When trigonal Ti4W5 in P-3m1 is calculated with EAM (force field), the volume of the unit cell is 149.2 Å³ and the number of formula units Z is 1.

When monoclinic GeSb2SnTe5 in Cm is calculated with PBEsol, the volume of the unit cell is 559.2 Å³, the number of atoms in the cell is 18 and the volume per atom is 31.06 Å³.